trigonal Ga2Ru2YLa (P-3m1, trigonal) by r²SCAN -> interband ε_2 at 0.5 eV 47, interband ε_2 at 0.75 eV 39, interband ε_2 at 1 eV 33, interband ε_2 at 1.25 eV 37, interband ε_2 at 1.5 eV 35, interband ε_2 at 2 eV 24
cubic In2Pd (Fm-3m, cubic) by r²SCAN -> interband ε_2 at 0.5 eV 32, interband ε_2 at 0.75 eV 25, interband ε_2 at 1 eV 21, interband ε_2 at 1.25 eV 10, interband ε_2 at 1.5 eV 7.5, interband ε_2 at 2 eV 7.5
orthorhombic BiY3Te2 (Immm, orthorhombic) by r2SCAN+rVV10 -> interband ε_2 at 0.5 eV 7.9, interband ε_2 at 0.75 eV 2.2, interband ε_2 at 1 eV 1.3, interband ε_2 at 1.25 eV 1.3, interband ε_2 at 1.5 eV 1.5, interband ε_2 at 2 eV 4.1
hexagonal Os2Tm (P6_3/mmc, hexagonal) by r²SCAN -> interband ε_2 at 0.5 eV 85, interband ε_2 at 0.75 eV 60, interband ε_2 at 1 eV 44, interband ε_2 at 1.25 eV 33, interband ε_2 at 1.5 eV 35, interband ε_2 at 2 eV 33
tetragonal NiFeGe4 (I4/mcm, tetragonal) by r²SCAN -> interband ε_2 at 3 eV 23, interband ε_2 at 5 eV 14
monoclinic W2La2Si2C (C2/m, monoclinic) by r²SCAN -> interband ε_2 at 0.5 eV 33, interband ε_2 at 0.75 eV 30, interband ε_2 at 1 eV 25, interband ε_2 at 1.25 eV 24, interband ε_2 at 1.5 eV 22, interband ε_2 at 2 eV 17
trigonal TiBiGeO6 (P-31c, trigonal) by r²SCAN -> interband ε_2 at 3 eV 3.4, interband ε_2 at 5 eV 5.0
PdRhTe (Pnma) by r²SCAN -> interband ε_2 at 0.5 eV 59, interband ε_2 at 0.75 eV 45, interband ε_2 at 1 eV 29, interband ε_2 at 1.25 eV 28, interband ε_2 at 1.5 eV 22, interband ε_2 at 2 eV 20
tetragonal Sn2AgMg3 (P4/mmm, tetragonal) by r²SCAN -> interband ε_2 at 0.5 eV 87, interband ε_2 at 0.75 eV 38, interband ε_2 at 1 eV 27, interband ε_2 at 1.25 eV 26, interband ε_2 at 1.5 eV 15, interband ε_2 at 2 eV 14
orthorhombic NiMoWB2 (Imm2, orthorhombic) by r²SCAN -> interband ε_2 at 0.5 eV 76, interband ε_2 at 0.75 eV 52, interband ε_2 at 1 eV 41, interband ε_2 at 1.25 eV 35, interband ε_2 at 1.5 eV 28, interband ε_2 at 2 eV 27
orthorhombic AgCaSi2 (Pnma, orthorhombic) by r²SCAN -> interband ε_2 at 3 eV 15, interband ε_2 at 5 eV 7.5
BaPd4As2 (Cmmm) by r²SCAN -> interband ε_2 at 3 eV 9.2, interband ε_2 at 5 eV 5.4
orthorhombic Pd2MgSb2 (Pmmn, orthorhombic) by r²SCAN -> interband ε_2 at 3 eV 11, interband ε_2 at 5 eV 7.9
monoclinic ordered Sc3AsTe1.5Se0.5 (C2/m, monoclinic) by r²SCAN -> interband ε_2 at 0.5 eV 26, interband ε_2 at 0.75 eV 5.8, interband ε_2 at 1 eV 4.3, interband ε_2 at 1.25 eV 10, interband ε_2 at 1.5 eV 11, interband ε_2 at 2 eV 6.6
rhombohedral Al3Ag3Mg (R-3, rhombohedral) by r²SCAN -> interband ε_2 at 0.5 eV 41, interband ε_2 at 0.75 eV 15, interband ε_2 at 1 eV 15, interband ε_2 at 1.25 eV 11, interband ε_2 at 1.5 eV 10, interband ε_2 at 2 eV 16
tetragonal WY2C2 (P4_2/mnm, tetragonal) by r²SCAN -> interband ε_2 at 3 eV 11, interband ε_2 at 5 eV 8.1